Calculated properties

compound  space group  theory  surface energy σ [J/m2]
Ti7Hf (21-32) surface  No. 187  DFT-r2SCAN  2.2
Ga2Co5La2 (01-12) surface  No. 166  DFT-r2SCAN  1.4